GdAgS$_{2}$ in I4$_{1}$md; DFT-PBEsol; largest atomic spin magnetic moment: 6.746 μ_B; reciprocal of the direction-averaged inverse hole effective mass: 0.551 m₀
AgCN$_{4}$H$_{4}$ in P$\bar{1}$, neutral N-on-Ag antisite, 40-atom supercell; MVS (remark: doubtful: differences from other cells or methods may come from unequal k-meshes, smearings or other settings); largest atomic spin magnetic moment: 0.992 μ_B
Sn$_{2}$MnSe$_{3}$S$_{3}$ in Cm, under biaxial strain of +1.5% in the (001) plane, other dimensions fixed; DFT (LDA); largest atomic spin magnetic moment: 3.005 μ_B
YMoNi$_{11}$ in Imm2; DFT-PBE; largest atomic spin magnetic moment: 0.000 μ_B
MnRh$_{2}$Ga in Fm$\bar{3}$m, UUDD spin arrangement; DFT (LDA); largest atomic spin magnetic moment: 3.382 μ_B; E − E(FM start): 45.22 meV per Mn atom
Ni$_{2}$VPO$_{7}$ in Cm; hybrid DFT (HSE06); largest atomic spin magnetic moment: 1.762 μ_B
SrZrO3 in Pnma, Bi substituting for Sr, 1 in 8; DFT-PBEsol (remark: doubtful: the result may have an error that comes from the set-up or the analysis); largest atomic spin magnetic moment: 0.178 μ_B
Mo$_{2}$CrPtN in P4/mmm; HSE12s (remark: doubtful); largest atomic spin magnetic moment: 3.103 μ_B
LiMnF$_{4}$ in P2$_{1}$/c, (010) surface plane, slab thickness = 4.6 Å; hybrid DFT (HSE06); largest atomic spin magnetic moment: 3.407 μ_B
Pb$_{2}$FeNbO$_{6}$ in Fm$\bar{3}$m, under uniaxial strain of +0.8% in the [110] direction; DFT (r2SCAN) (remark: not the ground state); largest atomic spin magnetic moment: 4.137 μ_B; strain energy E$_{s}$: 0.491 meV per atom; applied uniaxial stress (σ > 0 for tension): 1.703 GPa [expt.: unstrained PbFe0.5Nb0.5O3 (alloy, rhombohedral perovskite, R3): ordered moment 2.55 μB (polycrystal, for Fe, 4.2 K, neutron diffraction)]
KGdSeS in P2/m; hybrid DFT (HSE06); largest atomic spin magnetic moment: 7.020 μ_B
BaMn$_{3}$O$_{4}$ in Cmmm; DFT (r2SCAN); largest atomic spin magnetic moment: 4.073 μ_B